compound  symmetry  functional  ⟨q_Bader⟩(As) [e]  ⟨q_Bader⟩(P) [e]  ⟨q_Bader⟩(O) [e]
AsPO₄  P2₁/m  r2SCAN+rVV10  1.99  3.88  -1.47